Computed values

When monoclinic InSn$_4$Bi (C2/m, No. 12) is calculated with r2SCAN, the bandwidth of hyperbolic dispersion is 0.00 eV and the mean imaginary dielectric constant ε₂ due to interband transitions at wavelengths of 800 to 2500 nm is 95. When Hf2TiRh (P4/mmm) is calculated with r2SCAN, the bandwidth of hyperbolic dispersion is 0.00 eV and the mean imaginary dielectric constant ε₂ due to interband transitions at wavelengths of 800 to 2500 nm is 52.